Computed values

K3BAs2 in C2/c; PET-MAD-S 1.6 (machine-learned potential); conventional cell volume: 743.7 Å³; number of formula units Z: 4